formula  symmetry  system  method  remark  result
Fe-In compound Fe$_{2}$In$_{3}$  P$\bar{3}$m1  -  PBEsol  -  V/N 18.2 A^3/atom
willemite-type zinc germanate  -  holes in the valence band  r²SCAN + SOC  The holes are so heavy that they may hop rather than move in bands, which the calculation assumes  maximum PF/τ at 300 K 13 ×10¹⁰ W/(m K² s); maximum PF/τ at 600 K 15 ×10¹⁰ W/(m K² s); maximum PF/τ at 900 K 14 ×10¹⁰ W/(m K² s)
AgCu$_{2}$TaTe$_{2}$S$_{2}$  I$\bar{4}$m2  -  r²SCAN  -  shear elastic modulus 19 GPa; E 48 GPa
Sr-Y-Pt compound SrYPt$_{2}$  P4/mmm  -  r²SCAN  -  colour parameter L* 78; CIELAB a* (+ red, − green) -2; CIE b* 5; CIE 1976 a,b chroma 5
Li$_{3}$Mg$_{5}$GeBi$_{3}$  R3m  -  r²SCAN+rVV10  -  energy above the ground-state hull 21 meV per atom; crystal binding energy relative to isolated atoms 2.60 eV/atom; density 4.76 g/cm3; formation enthalpy with spin-orbit coupling -0.442 eV/atom
LaB$_{2}$O$_{4}$Cl  P$\bar{1}$  -  r²SCAN  without LO-TO splitting  highest optical phonon frequency at Γ 1462 cm^-1
Zr3AgGa3  C2/m  -  r²SCAN  -  ρλ product along the least favorable axis 32.6 ×10⁻¹⁶ Ω m²
SnGeO$_{3}$  P2$_{1}$/c  -  r²SCAN+rVV10  -  unit cell dimension a 6.875 Å; unit-cell parameter b 9.081 Å; c-axis lattice parameter 5.799 Å; density 4.533 g/cm3; mean distance to the closest neighbouring atom 1.833 Å; conventional unit cell angle β 104.4 °